DFT results

InZnLa (No. 194) was studied in DFT (r2SCAN), where its magnon bandwidth equals 165 meV.